Simulation summary

VMn2Co5 [I4/mmm, no. 139] | r²SCAN | Drude plasma energy ħΩ_p: 2.83 eV | root-mean-square Fermi velocity: 2.44 ×10⁵ m/s | ρλ: 15.9 ×10⁻¹⁶ Ω m² | minimum unscreened plasma frequency: 2.79 eV | largest principal value of ωp: 2.92 eV | best-axis ρλ: 15.6 ×10⁻¹⁶ Ω m²
Y2Rh5B4 [Fmmm] | r²SCAN | atomic volume: 13 Å3/atom